Computed values

We ran r2SCAN meta-GGA on Ni3Co3Se8 (space group R-3m) and found that its interband imaginary permittivity ε″ at 0.5 eV is 62, its interband imaginary permittivity ε″ at 0.75 eV is 35, its interband imaginary permittivity ε″ at 1 eV is 24, its interband imaginary permittivity ε″ at 1.25 eV is 20, its interband imaginary permittivity ε″ at 1.5 eV is 22 and its interband imaginary permittivity ε″ at 2 eV is 19. When In$_{10}$GaSn$_{4}$ (space group I4/m, #87) is calculated with r2SCAN meta-GGA, the Re(ε) at 633 nm is -13 and the Im(ε) at 633 nm is 19. We ran r²SCAN+rVV10 on K$_{2}$Fe$_{2}$SeS$_{3}$ (space group P1, #1) and found that its V/N is 25 Å³ per atom. When zinc-blende CdTe (331) (space group F$\bar{4}$3m, #216) is calculated with r²SCAN+rVV10 (remark: may be polar), the surface formation energy is 0.5 J/m². We ran DFT (PBEsol) on Mo3Cr (space group Immm) (-1% biaxial strain in the (001) plane) and found that its wavenumber of the lowest-lying optical phonon at the Brillouin zone centre (negative if imaginary) is 147.9 cm-1. When EuInBr$_{3}$ (space group Cmcm, #63) is calculated with r²SCAN+rVV10, the m$_{h}$* along a is 16 m_e and the effective mass of holes in the c direction is 27 m_e. When Ir$_{6}$GaAl$_{5}$ (space group Cmmm, #65) is calculated with SevenNet-0 (machine-learned potential) (remark: without LO-TO splitting), the highest-frequency Γ mode without LO–TO splitting is 383 cm-1. We ran r²SCAN+rVV10 on Ba$_{2}$In$_{2}$SnBi$_{4}$ (space group C2/m, #12) and found that its interband imaginary permittivity ε″ at 0.5 eV is 21, its interband imaginary permittivity ε″ at 0.75 eV is 18, its interband imaginary permittivity ε″ at 1 eV is 22, its interband imaginary permittivity ε″ at 1.25 eV is 22, its interband imaginary permittivity ε″ at 1.5 eV is 23 and its interband imaginary permittivity ε″ at 2 eV is 26. When Cu$_{4}$Cd$_{2}$SiGeS$_{8}$ (space group Amm2, #38) is calculated with SevenNet-l3i5 (machine-learned potential), the G$_{H}$ is 23.85 GPa, the Young's modulus (Voigt–Reuss–Hill average) is 63.95 GPa, the Hill-averaged Poisson ratio is 0.341, the isotropic aggregate V$_{P}$ is 4.761 km/s, the polycrystalline transverse sound velocity is 2.339 km/s and the Debye characteristic temperature from elastic data is 288.5 K. When C$_{15}$H$_{13}$N$_{5}$O$_{2}$ (space group Pc, #7) is calculated with HSE06 hybrid DFT, the theoretical energy band gap is 3.5 eV. When Tl$_{2}$Ag$_{2}$SnTe$_{4}$ (space group Fmm2, #42) is calculated with HSE06 hybrid DFT, the theoretical energy band gap is 0.9 eV. We ran DFT (PBEsol) on CdCuOS (space group P4/nmm) (+1.5% biaxial strain in the (100) plane) and found that its wavenumber of the lowest-lying optical phonon at the Brillouin zone centre (negative if imaginary) is 25.01 cm-1. We ran MACE-MPA-0 (machine-learned potential) on NiAg4Sn (space group C2/m) (remark: doubtful: it relaxed to a cell whose proportions differ from the given one's by over 8%) and found that its G$_{H}$ is 20.84 GPa, its Young's modulus (Voigt–Reuss–Hill average) is 57.58 GPa, its Hill-averaged Poisson ratio is 0.382, its isotropic aggregate V$_{P}$ is 3.365 km/s, its polycrystalline transverse sound velocity is 1.473 km/s and its Debye characteristic temperature from elastic data is 190.6 K. We ran Boltzmann equation in r²SCAN on Y$_{2}$AgS (space group Cmcm, #63) (remark: without scattering by electrons; metallic, and in good metals electrons carry most of the heat; the lattice part leaves out scattering by electrons, so may be too high) and found that its charge-carrier thermal conductivity LσT at 300 K calculated with r²SCAN is 18.00 W/m-K, its max/min LTC anisotropy at 300 K (DFT-r2SCAN + BTE) is 3.79, its minimum over directions of the lattice thermal conductivity κ$_{l}$ at 300 K from r2SCAN Boltzmann transport is 1.80 W/m-K and its average lattice thermal conductivity at 300 K (r2SCAN) is 4.64 W/m-K. When O$_\text{i}$ in ZrTiAs (space group I4/mmm, #139) is calculated with r2SCAN meta-GGA, the M$_{tot}$(host cell + one O atom) − M$_{tot}$(host cell) is 0.00 μ_B. We ran r2SCAN meta-GGA on Ta$_{4}$VMo$_{3}$ (space group Pmmm, #47) and found that its theoretical energy band gap is 0.0 eV. We ran r2SCAN meta-GGA on TaV2W3 (space group P4/mmm) and found that its shortest V–W bond length is 2.66 Å and its shortest Ta–W bond length is 2.77 Å. We ran r2SCAN meta-GGA on YTiSb (space group P4/nmm, #129) and found that its shortest Ti–Sb bond length is 2.89 Å and its shortest Y–Sb bond length is 3.08 Å. When TiWCu (space group P4/nmm, #129) is calculated with EAM (force field), the G$_{H}$ is 72.05 GPa, the Young's modulus (Voigt–Reuss–Hill average) is 185.6 GPa, the single-crystal elastic constant C11 is 225.0 GPa, the single-crystal elastic constant C12 is 111.8 GPa, the single-crystal elastic constant C13 is 114.5 GPa and the single-crystal elastic constant C33 is 186.8 GPa. As measured, MoO3 (Pnma) has a refractive index of 2.3. We ran r²SCAN, of the electrons alone, at long wavelengths on MoO$_{3}$ (space group P$\bar{1}$, #2) and found that its Δn is 0.408 and its refractive index is 2.325. When MgCu$_{5}$Al$_{7}$ (space group Imm2, #44) is calculated with r2SCAN meta-GGA, the interband imaginary permittivity ε″ at 3 eV is 15 and the interband imaginary permittivity ε″ at 5 eV is 5.3. We ran HSE06 hybrid DFT on LaRhAuGa2 (space group P4/nmm) and found that its theoretical energy band gap is 0.0 eV. We ran r2SCAN meta-GGA on SrRhF$_{5}$ (space group P2$_{1}$/c, #14) and found that its energy above the convex hull is 1 meV/atom, its cohesion energy is 4.53 eV/atom and its ρ$_{calc}$ is 5.01 g/cc. In the lab, AgTaO3 (perovskite type) shows a density of 9.244 g/cm³ (X-ray cell volume). When cubic AgTaO$_{3}$ is calculated with r2SCAN meta-GGA, the ρ$_{calc}$ is 9.022 g/cc, the nearest-neighbor distance averaged over all atoms is 2.143 Å, the a is 3.958 Å and the mean distance between the silver site and the 12 closest atoms is 2.799 Å. When Ca$_{2}$Ti$_{3}$O$_{8}$ (100) (space group C2/m, #12) (against: water) is calculated with band alignment (HSE06, as a correction to r²SCAN+rVV10), the HSE06 driving force for photocatalytic H₂ evolution at pH 7 is 3.98 eV, the depth of the valence band edge below the water oxidation level at pH 7 with the HSE06 hybrid functional is -0.79 eV and the lesser of the available HER and OER overpotentials in neutral water at the HSE06 level is -0.79 eV. When Pr$_{2}$Cu$_{2}$Sn$_{3}$ (space group Cmcm, #63) is calculated with r²SCAN+rVV10, the bulk elastic modulus is 80 GPa. We ran r²SCAN+U on GeVF$_{5}$ (space group C2/c, #15) and found that its electron occupation of the 4s subshell per germanium atom is 1.7, its germanium 4s band centre (filled states only, valence band top at zero) is -4.63 eV, its electron occupation of the 4p subshell per germanium atom is 0.9, its germanium 4p band centre (filled states only, valence band top at zero) is -4.77 eV, its electron occupation of the 3d subshell per vanadium atom is 2.9 and its vanadium 3d band centre (filled states only, valence band top at zero) is -2.51 eV. We ran r2SCAN meta-GGA on a small electron polaron in ferroelectric orthorhombic HfO$_{2}$ and found that its polaron self-trapping energy is 0.36 eV, its trap level below the conduction band edge is 1.33 eV, its distortion energy E$_{dist}$ is 0.97 eV and its migration barrier is 0.13 eV. When Sc$_{2}$PdSi$_{2}$ (space group C2/m, #12) (under uniaxial strain of -1.2% in the [001] direction) is calculated with MS0, the theoretical energy band gap is 0.0 eV. We ran r2SCAN meta-GGA on Sr2HfO4 (space group Pbam) (+3% biaxial strain in the (001) plane, other dimensions held) and found that its strain energy per atom is 22.04 meV/atom and its mean in-plane normal stress in the tension-positive convention is 7.332 GPa. We ran r2SCAN meta-GGA on amorphous Zn$_{0.51}$In$_{0.22}$Ga$_{0.18}$W$_{0.09}$O$_{x}$ (remark: a learned potential made the glass) and found that its DC dielectric constant is 13.937. When Pa$_{8}$TiS$_{17}$ (space group C2/m, #12) is calculated with r2SCAN meta-GGA, the V/N is 22 Å³ per atom.